Compound & Space group & Case & Method & Remark & Result \\
\hline
tin ditelluride & Pa-3, #205 & - & DFT-HSE06 & - & calculated VBM–CBM gap 0.00 eV \\
La2MnRh3Sb4 & P-4m2, #115 & - & DFT-r2SCAN & - & density of states at the Fermi level with spin-orbit coupling 0.44 per eV per atom \\
CaGaO(BO3) & Ccc2 & Li on Ca's site & DD-RSH-CAM & - & donor level (+1/0) above E_v 2.62 eV; donor level (+1/0) below E_c 5.73 eV; acceptor level (0/−1) above E_v 3.07 eV; acceptor level (0/−1) below E_c 5.28 eV \\
Sr2BiRuO6 & P21/c, #14 & - & DFT-r2SCAN & - & average phonon frequency of the Sr atoms 128 cm^-1; average phonon frequency of the Bi atoms 101 cm^-1; average phonon frequency of the Ru atoms 250 cm^-1; average phonon frequency of the O atoms 343 cm^-1 \\
La8Cu2In & C2/m & - & DFT-r2SCAN & - & optical reflectivity R at 450 nm 62 %; optical reflectivity R at 550 nm 67 %; optical reflectivity R at 633 nm 66 %; optical reflectivity R at 650 nm 66 % \\
Mg5Sn6 & C2/m & - & DFT-r2SCAN & - & ratio of absorption cross-section to particle volume for a small sphere suspended in water at wavelengths of 400 to 700 nm 8.6 μm²/μm³; ratio of absorption cross-section to particle volume for a small sphere suspended in water at wavelengths of 700 to 1350 nm 2.5 μm²/μm³ \\
Zr5Ir3 & P63/mcm, #193 & ruthenium-on-iridium substitution, 1 in 12 & DFT-r2SCAN & - & unit-cell edge length a 8.027 angstrom; lattice parameter c 5.539 angstrom; mean dopant-site bond length (CN = 11) 2.925 angstrom; relative change in mean atomic volume -0.053 % \\
HfSe2 monolayer/ZrTe2 & - & - & r²SCAN+rVV10 & - & work of separation without relaxation 0.239 J/m2; sheet-to-surface distance 3.521 angstrom; contact work function 5.032 eV; sheet-induced vacuum level shift 0.049 eV \\
YWN3 & Ama2, #40 & - & r²SCAN + SOC & - & intrinsic Seebeck coefficient at 900 K with DOS scattering -857 μV K⁻¹ \\
Ba3Zr on amorphous HfO2 & - & - & r²SCAN with HSE06 band edges & a learned potential made the glass; doubtful & φ_Bp 4.61 eV \\
Nb6WFe & I4/mmm, #139 & - & r²SCAN + SOC & - & magnetic anisotropy energy density -1.97 MJ/m³; magnetocrystalline anisotropy energy -1.7 meV per magnetic atom \\
Y2ScIn9 & P4/mmm, #123 & - & DFT-r2SCAN & - & elastic stiffness C11 99.3 GPa; elastic stiffness C12 43.0 GPa; elastic stiffness C13 42.3 GPa; elastic stiffness C33 99.9 GPa; elastic stiffness C44 26.3 GPa; elastic stiffness C66 26.0 GPa \\
Ni6GaAl5 & Cmmm & - & DFT-r2SCAN & - & Ni–Al nearest-neighbor distance 2.47 angstrom; Ni–Ga nearest-neighbor distance 2.48 angstrom \\
Hf3SiO8 & P-43m & at 600 K & DFT-r2SCAN & - & cubic anharmonic force as a percentage of the harmonic force at classical thermal displacements 16; four-phonon scattering as a percentage of all scattering of heat-carrying phonons 14; percentage of κ_lat carried by phonon coherences 18 \\
BaMgO2 & P3121 & - & DFT-r2SCAN & - & shear modulus of elasticity 42.7 GPa; Young's modulus (Y) 110 GPa; Poisson coefficient 0.29; volumetric mass density 4.74 g/cc; bulk modulus under hydrostatic loading 86.4 GPa; elastic anisotropy (universal index) 0.04 \\
Ruddlesden-Popper Ca3Ti2O7 & - & native calcium interstitial, in the growth that favours it most & r²SCAN with HSE06 band edges & further charges may be stable & formation energy in the +2 charge state with the Fermi level at the valence band maximum -4.44 eV \\
TiN on AlP(001) & - & - & r²SCAN with HSE06 band edges & this method failed a lab check: a barrier's change between two contacts on one III–V crystal; this method failed a lab check: a barrier's change between two nitrides or other such compounds on Si or Ge & φ_Bn 0.84 eV; φ_Bp 1.42 eV \\
MgInAlTe4 & I-4 & - & r²SCAN+rVV10 & - & E_above_hull 0.0 meV atom⁻¹; E_coh 3.25 eV atom⁻¹; volumetric mass density 4.79 g/cc; SOC-corrected formation energy -0.642 eV atom⁻¹ \\
Ni(100) (Fm-3m)/ZrN(100) (Fm-3m) junction & - & - & r²SCAN+rVV10 & - & ideal work of separation 3.09 J/m2; shortest film–substrate distance 2.08 angstrom; work function of Ni minus that of ZrN 2.99 eV \\
ZnV3O8 & P21/m, #11 & - & r²SCAN+U & - & electron effective mass m* 3.90 mₑ \\
Na3Tl3MgI8 & R-3m, #166 & - & r²SCAN+rVV10 & - & principal EFG component V_zz at the Mg site 0.035 ×10²¹ V/m²; asymmetry parameter of the electric field gradient at Mg 0.00; magnitude of e²qQ/h at the Mg site 0.169 MHz; highest nuclear quadrupole resonance frequency of magnesium 0.051 MHz \\
Ca6Sn2NF & Fm-3m, #225 & n-type carriers & r²SCAN + SOC & The undoped crystal's own electrons and holes change the coefficient by 10 μV/K or more up to 10¹⁸ per cm³ at 600 K and up to 10¹⁹ at 900 K, and the second set's often at heavier doping and lower temperature too. Those values hang on the gap, and on giving electrons and holes the same relaxation time. r2SCAN usually makes a gap too narrow. HSE06 gives these bands a gap of 0.51 eV & S (600 K, doping 1e+18 cm⁻³) -157 μV K⁻¹; S (600 K, doping 1e+19 cm⁻³) -246 μV K⁻¹; S (600 K, doping 1e+20 cm⁻³) -108 μV K⁻¹ \\
SrMoSbO6 & P-31c, #163 & - & r²SCAN+U & - & Weiss temperature θ_W -47 K \\
K5TeO6 & C2/m, #12 & - & DFT-r2SCAN & - & formation energy per atom -1.49 eV atom⁻¹ \\
L21 Fe2TaAl & - & at 600 K & DFT-r2SCAN & - & cutoff frequency for 50% of the phonon heat transport 78 cm^-1; cutoff frequency for 90% of the phonon heat transport 247 cm^-1 \\
Mg8Pt2Au & C2/m, #12 & - & DFT-r2SCAN & - & hyperbolic window width 0.00 eV; absorptive part ε_2 of the interband dielectric function averaged from 800 to 2500 nm 38 \\
NaAgCl3 & R-3c, #167 & - & DFT-r2SCAN & - & principal EFG component V_zz at the Na site 0.98 ×10²¹ V/m²; asymmetry parameter of the electric field gradient at Na 0.00; magnitude of e²qQ/h at the Na site 2.47 MHz; highest nuclear quadrupole resonance frequency of sodium 1.24 MHz; principal EFG component V_zz at the Ag site -0.43 ×10²¹ V/m²; asymmetry parameter of the electric field gradient at Ag 0.00 \\
La3YPt8 & R3m, #160 & - & DFT-r2SCAN & metallic, and in good metals electrons carry most of the heat & Pugh ratio (K/G) 2.35; speed of sound (longitudinal) 4.17 km/s; transverse speed of sound 2.17 km/s; mean acoustic wave velocity 2.43 km/s; characteristic Debye temperature Θ 268 K; minimum lattice thermal conductivity κ_min 0.65 W/mK \\
Hf9Zn7(100) & Pm-3m, #221 & - & DFT-r2SCAN & - & E_surf 1.94 J/m2 \\
Na5OsO6 & C2/m, #12 & - & DFT-HSE06 & - & ε_∞ 3.66; refractive index 1.91; Δn 0.112; reflectance in the transparent region below the gap 0.098; electronic polarizability α_e 15.9 Å³ per formula unit \\
Y2NiRhAl & Imm2, #44 & - & DFT-r2SCAN & - & unscreened free-electron (Drude) plasma energy 4.12 eV; unscreened plasma energy (minimum over polarisation directions) 2.75 eV; first (lowest) plasmon energy 13.11 eV; quasi-static Q_LSPR (−ε_1/ε_2) at 633 nm 0.21; total solar absorptance of an opaque surface 41 %; luminous transmittance of a 10 nm thick film 29 % \\
Ti4Pd2Zn5 & P2/m & - & DFT-r2SCAN & - & shear modulus of elasticity 38.1 GPa; Young's modulus (Y) 103 GPa; Poisson coefficient 0.36; volumetric mass density 7.16 g/cc; bulk modulus under hydrostatic loading 119 GPa; elastic anisotropy (universal index) 4.0 \\